compound, symmetry, system, functional, remark, result
Ir2AuZn4, Cmmm, -, DFT (r2SCAN), -, modulus of rigidity (G) 64.3 GPa; modulus of elasticity 171 GPa; ν 0.33; volumetric mass density 13 g/cm^3; hydrostatic bulk modulus 167 GPa; universal anisotropy index A^U 0.93
BaRhGa2, Cmcm, -, DFT (r2SCAN), -, Ba 5d partial density of states at the Fermi level per eV per Ba atom 0.40; Rh 4d partial density of states at the Fermi level per eV per Rh atom 0.49; Ga 4s partial density of states at the Fermi level per eV per Ga atom 0.049; Ga 4p partial density of states at the Fermi level per eV per Ga atom 0.45
CaLa2Ni8Pt, R-3m, -, DFT (r2SCAN), -, free-carrier plasma frequency 2.52 eV; root-mean-square Fermi velocity 2.53 ×10⁵ m/s; ρ0λ product 21.2 ×10⁻¹⁶ Ω m²; minimum plasma energy ħω_p 2.13 eV; largest intraband plasma frequency 2.69 eV; resistivity scaling figure of merit ρλ for the best axis 19.1 ×10⁻¹⁶ Ω m²
Ta2Co2In, P4/mbm, -, DFT (r2SCAN), -, unscreened Drude ħω_p 2.33 eV; lowest principal unscreened plasma frequency 1.71 eV; lowest plasmon energy ħω_pl 18.05 eV; solar absorptance of an opaque sample 44 %; visible light transmission (VLT) through a 10 nm film 15 %; spectral extent of optical hyperbolicity 0.00 eV
La3Au2Sn2, C2/m, -, DFT (r2SCAN), -, free-carrier plasma frequency 2.65 eV; root-mean-square Fermi velocity 3.11 ×10⁵ m/s; ρ0λ product 23.9 ×10⁻¹⁶ Ω m²; minimum plasma energy ħω_p 2.14 eV; largest intraband plasma frequency 3.11 eV; resistivity scaling figure of merit ρλ for the best axis 18.1 ×10⁻¹⁶ Ω m²
LaGaTe2, P21/m, -, r²SCAN+rVV10, -, volumetric mass density 6.56 g/cm^3; formation energy ΔEcp relative to the most competing phases 23 meV atom⁻¹; cohesive energy Ec 4.33 eV/atom
V6MnFe5, Immm, -, DFT (r2SCAN), "metallic, and in good metals electrons carry most of the heat", bulk modulus divided by modulus of rigidity 1.15; longitudinal wave velocity 5.93 km/s; shear sound velocity 3.76 km/s; average sound speed v_avg 4.14 km/s; Debye temperature θD 526 K; minimum lattice thermal conductivity 1.4 W/m·K
KLi2AsBr6, R-3, "(11-20) surface, 13.4 Å film", TASK, -, computed Eg^dir 3.425 eV
Bi2Hg3S2Cl8, C2/m, -, r²SCAN0, -, formation energy from the elements -0.89 eV/atom
MgZrPd, P-62m, -, DFT-PBEsol, -, cell parameter a 7.390 Å; c lattice constant 3.524 Å; volumetric mass density 6.633 g/cm^3; average nearest-neighbor distance 2.722 Å
V4GaSnC2, P-6m2, 119Sn Mössbauer spectrum, DFT (r2SCAN), -, Sn isomer shift δ (vs. CaSnO3 or SnO2) 1.89 mm/s; Sn Mössbauer ΔEQ 2.16 mm/s; Vzz at the Sn nucleus -26.1 ×10²¹ V/m²; ηQ(Sn) 0.00
Ti3Ru, Fm-3m, under 10 GPa pressure, DFT (r2SCAN), -, magnetization M 0.68 Bohr magnetons per atom
Mg4TeSe3, R3m, -, GW (G₀W₀@r²SCAN), -, computed band-gap energy 3.38 eV
Sr2CuZn2, C2/m, -, DFT (r2SCAN), -, mean atoms-in-molecules (AIM) charge on Sr 1.29 e; mean atoms-in-molecules (AIM) charge on Cu -0.86 e; mean atoms-in-molecules (AIM) charge on Zn -0.86 e
hexagonal perovskite Ba5Ta4O15, -, "Na_Ba defect (site 1 of 3), 1/5 substitution", DFT (r2SCAN), doubtful, M_tot per cell 0.998 μB
TlMnBr3, Pnma, -, r²SCAN+U+rVV10, -, "hole effective mass along [010] 0.93 m₀; a-axis hole mass mh,a 2.1 m₀; c-axis hole mass mh,c 2.7 m₀"
Rb2RhF6, P-3m1, "(11-20) surface, 5.9 Å film", r²SCAN+D3(BJ), -, E_vac − E_CBM 5.37 eV
La8Ag2Sn, C2/m, -, DFT (r2SCAN), -, product of resistivity and electron mean free path along the least favourable axis 36.4 ×10⁻¹⁶ Ω m²
In7RhGeO8, F-43m, -, DFT (r2SCAN), -, √⟨u²⟩ per Cartesian component for In at 0 K 0.037 Å; √⟨u²⟩ per Cartesian component for Rh at 0 K 0.031 Å; √⟨u²⟩ per Cartesian component for Ge at 0 K 0.035 Å; √⟨u²⟩ per Cartesian component for O at 0 K 0.056 Å
I4/mcm Zr2Si(101) on P63mc AlN(10-10), -, -, r²SCAN+rVV10, this method failed a lab check: work of separation, work of separation W_sep 2.24 J/m2
Na2UF8, I4/mmm, -, DFT (r2SCAN), -, magnetization M 0.00 Bohr magnetons per atom
Hg2Cr2TiS6, C2/m, -, hybrid DFT (HSE06), -, computed band-gap energy 0.00 eV
RuP3O9, P21/c, -, DFT (r2SCAN), without LO-TO splitting, ω_max(Γ) 1304 1/cm
Ag3IF2, C2/m, -, DFT (r2SCAN), -, mean atoms-in-molecules (AIM) charge on Ag 0.58 e; mean atoms-in-molecules (AIM) charge on I -0.24 e; mean atoms-in-molecules (AIM) charge on F -0.75 e
Au3Cu7, C2/m, -, EAM (force field), -, atomic volume 13.5 Å^3/atom
VMnPd6, P4/mmm, -, DFT (r2SCAN), -, d ln M/d ln V 0.95; hydrostatic bulk modulus 169 GPa
CaCd3Se2Te2, P3m1, -, DFT (r2SCAN), -, average electron effective mass 0.16 m₀
MgSiS3, R-3, -, DD-RSH-CAM, -, computed band-gap energy 2.87 eV
YPt7Sb2P2, I4/mmm, -, DFT (r2SCAN), -, average QTAIM atomic volume of Y 12.0 Å3; average QTAIM atomic volume of Pt 20.2 Å3; average QTAIM atomic volume of Sb 22.6 Å3; average QTAIM atomic volume of P 15.1 Å3
yttrium orthophosphate (YPO4), P21/c, -, DFT (r2SCAN), -, u_rms(O) along a at 298 K 0.083 Å; rms vibrational amplitude of O in the b direction at 298 K 0.087 Å; rms displacement of O along c at 298 K 0.085 Å
BaFeP2O7, P21/c, -, r²SCAN+U, -, elastic tensor component C46 9.3 GPa
Sc3AlO, Pm-3m, -, DFT (LDA), -, lowest zone-center optical phonon frequency (negative if imaginary) 234.6 1/cm